r2SCAN meta-GGA run on SnSi2O6 in C2/c, at 600 K finished: κ_L,a = 5.2 W/m·K, phonon thermal conductivity along b = 5.6 W/m·K, c-axis lattice thermal conductivity = 7.9 W/m·K
r2SCAN meta-GGA run on Mg6SeS5 in C2/m, No. 12, T = 600 K finished: κ_L = 3.2 W/m·K, κ_lat without phonon-isotope scattering = 3.2 W/m·K, lattice thermal conductivity at a grain size of 100 nm = 2.4 W/m·K, phononic thermal diffusivity = 1.4 mm²/s, volumetric heat capacity at constant volume = 2.23 MJ/(m³ K), heat-capacity-weighted mean anharmonic linewidth relative to frequency (%) = 4.8
r2SCAN meta-GGA run on Co21Ga2B6 in Fm-3m, No. 225, T = 300 K (remark: metallic, and in good metals electrons carry most of the heat; the lattice part leaves out scattering by electrons, so may be too high) finished: κ_L = 4.1 W/m·K, κ_lat without phonon-isotope scattering = 4.3 W/m·K, lattice thermal conductivity at a grain size of 100 nm = 3.1 W/m·K, phononic thermal diffusivity = 1.1 mm²/s, volumetric heat capacity at constant volume = 3.66 MJ/(m³ K), heat-capacity-weighted mean anharmonic linewidth relative to frequency (%) = 1.3
r2SCAN meta-GGA run on Na5AuO4 in C2/m, No. 12, T = 600 K finished: κ_L = 3.4 W/m·K, κ_lat without phonon-isotope scattering = 3.4 W/m·K, lattice thermal conductivity at a grain size of 100 nm = 2.8 W/m·K, phononic thermal diffusivity = 1.2 mm²/s, volumetric heat capacity at constant volume = 2.72 MJ/(m³ K), heat-capacity-weighted mean anharmonic linewidth relative to frequency (%) = 5.1
r2SCAN meta-GGA run on MgP2 in Cmce, No. 64, T = 600 K finished: κ_L = 1.8 W/m·K, κ_lat without phonon-isotope scattering = 1.8 W/m·K, lattice thermal conductivity at a grain size of 100 nm = 1.6 W/m·K, phononic thermal diffusivity = 0.86 mm²/s, volumetric heat capacity at constant volume = 2.13 MJ/(m³ K), heat-capacity-weighted mean anharmonic linewidth relative to frequency (%) = 5.4
r²SCAN+rVV10 run on SiS in Cmc21, No. 36, T = 600 K finished: κ_L = 5.6 W/m·K, κ_lat without phonon-isotope scattering = 5.6 W/m·K, lattice thermal conductivity at a grain size of 100 nm = 4.8 W/m·K, phononic thermal diffusivity = 3.1 mm²/s, volumetric heat capacity at constant volume = 1.77 MJ/(m³ K), heat-capacity-weighted mean anharmonic linewidth relative to frequency (%) = 4.6
r²SCAN+U run on MnSc2SnO6 in R3, No. 146, T = 300 K finished: κ_L = 9.2 W/m·K, κ_lat without phonon-isotope scattering = 9.3 W/m·K, lattice thermal conductivity at a grain size of 100 nm = 5.1 W/m·K, phononic thermal diffusivity = 3.4 mm²/s, volumetric heat capacity at constant volume = 2.71 MJ/(m³ K), heat-capacity-weighted mean anharmonic linewidth relative to frequency (%) = 1.7
r2SCAN meta-GGA run on BiSiF7 in P21, No. 4, T = 300 K finished: κ_L = 1.1 W/m·K, κ_lat without phonon-isotope scattering = 1.1 W/m·K, lattice thermal conductivity at a grain size of 100 nm = 1.0 W/m·K, phononic thermal diffusivity = 0.46 mm²/s, volumetric heat capacity at constant volume = 2.48 MJ/(m³ K), heat-capacity-weighted mean anharmonic linewidth relative to frequency (%) = 4.5